{"compound": "CoZrSi3", "space_group": "Cmmm", "method": "PBEsol", "cell volume V (Z = 4) [Å³]": 293.3}
{"compound": "TaMo2Si3", "space_group": "Amm2", "method": "HSE06", "volume of the conventional unit cell [Å³]": 174.5, "number of formula units Z": 2, "volume per atom [Å³]": 14.54}
{"compound": "TlBiKrO2", "space_group": "Cmcm", "method": "r²SCAN+rVV10", "volume of the unit cell (Z = 4) [Å³]": 538.4, "volume per atom [Å³]": 26.92}
{"compound": "YB6", "space_group": "Pm-3m", "method": "SevenNet-l3i5 (machine-learned potential)", "unit cell volume (Z = 1) [Å³]": 68.99}